DFT results

compound, space group, method, remark, result
tetragonal Mg2TiMnO6, P4/mmm, PBE+U, not the ground state, net moment per formula unit 3.13 μB
tetragonal LaIrGaSnSi, P4/nmm, r²SCAN, -, net magnetic moment 0.00 μB per formula unit
orthorhombic molybdenum tribromide, Pmmn, r²SCAN+D3, in its own antiferromagnetic order, net magnetic moment 0.00 μB per formula unit
rhombohedral PbOsF6, R-3m, SCAN+rVV10, another spin order may be lower, total spin moment 2.0 μB/formula unit
tetragonal Y3Fe2B2N3, I4/mmm, r²SCAN, -, magnetic moment per formula unit 2.57 μB
trigonal Li2PdBr6, P-31m, rev-vdW-DF2, -, magnetic moment 0.00 μB/formula unit
tetragonal Ag2InAlTe4, I-4, revTPSS, -, magnetic moment 0.00 μB per formula unit
orthorhombic UO2Br, Cmcm, rev-vdW-DF2+U, other calculations of this phase find no net moment, magnetic moment 1.0 μB/formula unit
rhombohedral TiGa3O6, R3, GGA-PBEsol, another spin order may be lower, net magnetic moment 0.94 μB per formula unit
WMnFe, R-3m, r²SCAN, -, magnetic moment 0.56 μB/formula unit
tetragonal lithium calcium germanate, I-42m, r²SCAN, -, net moment 0.00 μB/formula unit
monoclinic vanadium dioxide, P21/c, GGA-PBE, -, magnetic moment 1.00 μB per formula unit